Compound  Functional  Unrelaxed work of adhesion [J/m2]  out-of-plane spacing between the 2D layer and the electrode [Å]  Contact work function [eV]  Sheet-induced vacuum level shift [eV]
Al (111) contact to ML MoSi2N4  r2SCAN+rVV10  0.322  3.513  4.129  -0.423